DFT results

Calculations on Lu3Pd5 (space group Cmcm) with r2SCAN meta-GGA yield an energy above the convex hull of 0.0 meV atom⁻¹, an atomization energy per atom of 5.16 eV atom⁻¹, a density of states at the Fermi level of 0.31 per eV per atom, an unrenormalized Sommerfeld coefficient γ$_{0}$ of 5.92 mJ/(mol K²) and a volumetric mass density of 11.85 g cm⁻³.